{"formula": "PbxSn1−xS (x = 0.873)", "sg": "Fm-3m", "case": "randomly mixed alloy", "xc": "r²SCAN+rVV10", "energy of formation [eV per atom]": -0.64}
{"formula": "K2PoCl8", "sg": "C2/m", "xc": "HSE06 hybrid DFT", "calculated band gap [eV]": 4.10}
{"formula": "Ba2Rh2In", "sg": "Immm", "xc": "r2SCAN meta-GGA", "mean interband ε2 from 800 to 2500 nm": 24}
{"formula": "Ba3(PSe4)(PO4)", "sg": "P-1", "xc": "r2SCAN meta-GGA", "shear modulus [GPa]": 15, "Young's modulus [GPa]": 39}
{"formula": "TaCo3B2", "sg": "Imma", "xc": "r2SCAN meta-GGA", "energy of formation [eV per atom]": -0.38}
{"formula": "TlMnAs3S6", "sg": "P31c", "case": "at 300 K", "xc": "r2SCAN meta-GGA", "median speed (heat carriers along the worst direction) [km/s]": 0.90, "median lifetime (heat carriers along the worst direction) [ps]": 14}
{"formula": "ScTi3Zn4", "sg": "P4/mmm", "xc": "r2SCAN meta-GGA", "electrons per atom (filled shells, Sc 3d)": 2.3, "band centre from the Fermi level (filled shells, Sc 3d) [eV]": -1.65, "electrons per atom (filled shells, Ti 3d)": 3.2, "band centre from the Fermi level (filled shells, Ti 3d) [eV]": -1.37, "electrons per atom (filled shells, Zn 3d)": 9.9, "band centre from the Fermi level (filled shells, Zn 3d) [eV]": -7.28}
{"formula": "Ba2Sn3Bi4", "sg": "P-1", "xc": "r²SCAN+rVV10", "states at the Fermi level per eV per atom of its element (Ba 5d)": 0.23, "states at the Fermi level per eV per atom of its element (Sn 5s)": 0.054, "states at the Fermi level per eV per atom of its element (Sn 5p)": 0.27, "states at the Fermi level per eV per atom of its element (Bi 6s)": 0.028, "states at the Fermi level per eV per atom of its element (Bi 6p)": 0.65}
{"formula": "MoNi3", "sg": "Pm-3n", "xc": "r2SCAN meta-GGA", "remark": "without LO-TO splitting", "top optical phonon [cm⁻¹]": 405}
{"formula": "CsTi2BiTe", "sg": "I4mm", "case": "double counting: fixed, bands: r2scan, kelvin: 600", "xc": "r²SCAN+DMFT at 600 K with a fixed double counting", "magnetic ions' share of the states at the poorer edge of the gap by DMFT, taken as 0 if there is no gap or a wide band sets it [%]": 0.00}
{"formula": "CoNi3Si4", "sg": "Pmc21", "case": "-3% biaxial strain in the (001) plane", "xc": "DFT (PBEsol)", "volume [Å³ per atom]": 11.3}
{"formula": "pyrite-type platinum pernitride", "xc": "r2SCAN meta-GGA", "electron Frohlich coupling": 0.057, "electron polaron binding [meV]": 3.3, "hole Frohlich coupling": 0.039, "hole polaron binding [meV]": 2.3, "hole polaron mass [m_e]": 0.36}
{"formula": "VMoIr6", "sg": "P-6m2", "case": "neutral iridium monovacancy (site 1 of 2), 24-atom host supercell", "xc": "HSE06 hybrid DFT", "density of states within about 0.4 eV of the Fermi level [states/eV per atom]": 0.386}
{"formula": "film of TiC on BeTe(110)", "xc": "r²SCAN with HSE06 band edges", "remark": "this method failed a lab check: a barrier's change between two contacts on one III–V crystal; this method failed a lab check: a barrier's change between two nitrides or other such compounds on Si or Ge", "electron barrier [eV]": 1.25, "hole barrier [eV]": 1.16}
{"formula": "Hf2ON2", "sg": "P1", "xc": "HSE06 hybrid DFT", "calculated band gap [eV]": 3.19}
{"formula": "Ag2CoSn", "sg": "P63/mmc", "case": "in the unit cell of Mg2CoSn", "xc": "BLYP", "density of states within about 0.2 eV of the Fermi level [states/eV per atom]": 0.799, "largest spin moment on one atom [μB]": 0.001}
{"formula": "CaxY1−xVO3 (x = 0.625)", "sg": "Pnma", "case": "randomly mixed alloy", "xc": "r²SCAN+U", "mixing energy [meV/atom]": -6.0, "interaction parameter [eV per shared site]": -0.129, "net spin moment [μB/atom]": 0.28, "density [g/cm³]": 4.77, "volume above Vegard's law [%]": -0.1}
{"formula": "Sr3Ga2O6", "sg": "I4/mmm", "case": "electrons", "xc": "HSE06 + SOC", "Seebeck coefficient at 900 K (doping 1e+18 per cm³) [μV/K]": -540, "Seebeck coefficient at 900 K (doping 1e+19 per cm³) [μV/K]": -343, "Seebeck coefficient at 900 K (doping 1e+20 per cm³) [μV/K]": -161}
{"formula": "V2CuRuNi2Ga2", "sg": "C222", "xc": "PET-OMat-S (machine-learned potential)", "volume [Å³ per atom]": 12.8}
{"formula": "La3Ru3Al", "sg": "Cmcm", "xc": "r2SCAN meta-GGA", "field gradient Vzz (Al) [×10²¹ V/m²]": 4.23, "field gradient's asymmetry (Al)": 0.51, "quadrupole coupling size (Al) [MHz]": 15.0, "highest NQR line (Al) [MHz]": 4.30}
{"formula": "In2Sn3Cl8", "sg": "C2/m", "xc": "r²SCAN+rVV10", "energy above hull [meV/atom]": 108, "cohesive energy [eV/atom]": 3.09, "density [g/cm³]": 3.57, "formation energy with spin-orbit coupling [eV/atom]": -1.062}
{"formula": "Ce2O(PO4)2", "sg": "Cmce", "case": "(100) surface, on: cation", "xc": "r²SCAN+U", "adsorption energy of H2O on a metal or metalloid ion [eV]": -0.87, "adsorption energy of NH3 on a metal or metalloid ion [eV]": -1.01, "adsorption energy of H2O on a metal or metalloid ion less that of NH3 [eV]": 0.14}
{"formula": "Cu2Al2SeS3", "sg": "C2", "xc": "optB88-vdW+U", "mean electron mass [electron masses]": 0.22}
{"formula": "La2Pd3", "sg": "Cmce", "xc": "r2SCAN meta-GGA", "unscreened plasma energy of free electrons [eV]": 2.76, "least unscreened plasma energy over polarisations [eV]": 2.34, "lowest plasmon [eV]": 10.05, "sunlight absorbed by an opaque piece [%]": 47, "daylight through a 10 nm film [%]": 29, "width of hyperbolic range [eV]": 0.00}
{"formula": "Sr7Sb3N2", "sg": "I4/mmm", "xc": "r²SCAN+rVV10", "plasma frequency [eV]": 1.74, "rms Fermi velocity [×10⁵ m/s]": 3.07, "resistivity times mean free path [×10⁻¹⁶ Ω m²]": 51.7, "lowest plasma frequency [eV]": 0.83, "highest plasma frequency [eV]": 2.05, "resistivity times mean free path along best axis [×10⁻¹⁶ Ω m²]": 37.3}
{"formula": "Rb3LaY2S6", "sg": "C2/m", "xc": "HSE06 hybrid DFT", "calculated least direct gap [eV]": 3.63, "calculated band gap with spin-orbit coupling [eV]": 3.31}
{"formula": "tetragonal Ruddlesden-Popper Sr3Hf2O7", "sg": "I4/mmm", "xc": "r2SCAN meta-GGA", "bulk over shear modulus": 1.69, "longitudinal sound speed [km/s]": 6.16, "transverse sound speed [km/s]": 3.54, "mean sound speed [km/s]": 3.93, "Debye temperature [K]": 478, "minimum lattice thermal conductivity [W/(m K)]": 1.2}
{"formula": "Tl2CaNiF6", "sg": "Fm-3m", "xc": "r²SCAN+U shifted to the HSE06 gap", "refractive index at long wavelengths": 1.77, "electronic permittivity": 3.12, "refractive index at 589 nm": 1.80, "Abbe number": 36, "onset of direct absorption at 1 per μm [eV]": 5.46, "calculated onset above band gap [eV]": 0.23}
{"formula": "Ir2AsPO8", "sg": "Imm2", "xc": "DFT (PBEsol)", "calculated band gap [eV]": 0.00}
{"formula": "ZnMn2O4 (zinc manganite)", "sg": "I41/a", "xc": "r²SCAN+U shifted to the HSE06 gap", "refractive index at long wavelengths": 2.19, "electronic permittivity": 4.79, "refractive index at 589 nm": 2.33, "birefringence at long wavelengths": 0.222, "birefringence at 589 nm": 0.251, "onset of direct absorption at 1 per μm [eV]": 2.60, "observed": "ZnMn2O4 (hetaerolite, I41/amd): refractive index 2.1 (at 589 nm, along c)"}
{"formula": "Au2TaAl", "sg": "P4mm", "xc": "r2SCAN meta-GGA", "remark": "metallic, and in good metals electrons carry most of the heat", "bulk over shear modulus": 3.18, "longitudinal sound speed [km/s]": 3.97, "transverse sound speed [km/s]": 1.87, "mean sound speed [km/s]": 2.10, "Debye temperature [K]": 245, "minimum lattice thermal conductivity [W/(m K)]": 0.66}
{"formula": "GaSb (gallium antimonide)", "case": "gallium-on-antimony antisite adjacent to a silicon substitutional on antimony", "xc": "HSE06 hybrid DFT", "net spin moment (charge -1) [μB]": 0, "net spin moment (charge -2) [μB]": 1, "net spin moment (charge -3) [μB]": 0}